Crystal	Symmetry	Method	Magnetic moment [μB per formula unit]
AuAl	Pnma	r²SCAN	0.00